Computed values

Mg<sub>2</sub>AsN<sub>3</sub> [Cmc2<sub>1</sub>]; DFT-r2SCAN (remark: signs depend on the cell's orientation); ionic contribution to the Pockels coefficient r<sub>33</sub> 1.82 pm/V; ionic contribution to the Pockels coefficient r<sub>51</sub> -0.36 pm/V; ionic contribution to the Pockels coefficient r<sub>42</sub> -0.23 pm/V; ionic contribution to the Pockels coefficient r<sub>13</sub> -0.40 pm/V; ionic contribution to the Pockels coefficient r<sub>23</sub> -0.38 pm/V